Computed values

BaIr4B4 (#86) by Meep, on r2SCAN -> dense L/S contrast of the mask 97.7 %, mask's best-focus shift between two pitches 5.6 nm